{"compound": "Os3Ti4", "space_group": "#139", "method": "r2SCAN", "calculated density [g/cm³]": 12.16, "decomposition energy ΔE_d (compound minus competing phases) [meV per atom]": 7, "cohesive energy of the solid [eV/atom]": 6.86, "D(E_F) [per eV per atom]": 0.47}